First-principles data

[r2SCAN+U] Mg2ScWO6 in P1: mean phonon frequency (Mg) = 322 cm-1, mean phonon frequency (Sc) = 288 cm-1, mean phonon frequency (W) = 184 cm-1, mean phonon frequency (O) = 446 cm-1
[r2SCAN] ZrPt3Zn2 in P-3m1: nearest neighbours (Pt–Zn) = 2.50 Å, nearest neighbours (Zr–Pt) = 2.77 Å
[r2SCAN] K2Sc2HfS6 in C2/m: electron mass (along b) = 0.59 m_e, electron mass (at 2° from a) = 0.66 m_e, electron mass (at 2° from the normal to the ab plane) = 1.9 m_e
[r2SCAN+rVV10] FrAcS2 in R-3m: energy above hull = 0.0 meV/atom, density = 6.02 g/cm³, formation energy with spin-orbit coupling = -2.148 eV/atom
[r2SCAN] Ca4Cd3Pb in I4/mmm: density = 5.19 g/cm³, energy above competing phases = 21 meV/atom, cohesive energy = 2.28 eV/atom, states at Fermi level = 0.44 per eV per atom
[r2SCAN] NbCo2Ir in P4/mmm: field gradient Vzz (Nb) = 2.62 ×10²¹ V/m², field gradient's asymmetry (Nb) = 0.00, quadrupole coupling size (Nb) = 20.3 MHz, highest NQR line (Nb) = 3.38 MHz, field gradient Vzz (Co) = -2.17 ×10²¹ V/m²
[r2SCAN+rVV10] Sc(0001) on top of YF3(010) (β-YF3 structure) (remark: this method failed a lab check: a work of adhesion's change between two substrates): work of separation = 0.96 J/m², work of adhesion (at most twice the metal's surface energy) = 0.96 J/m², contact angle = 111 degrees
[HSE06 + spin-orbit coupling] MoSeS in P-3m1, free carriers (electrons): highest power factor over relaxation time (300 K) = 35 ×10¹⁰ W/(m K² s), highest power factor over relaxation time (600 K) = 72 ×10¹⁰ W/(m K² s), highest power factor over relaxation time (900 K) = 92 ×10¹⁰ W/(m K² s)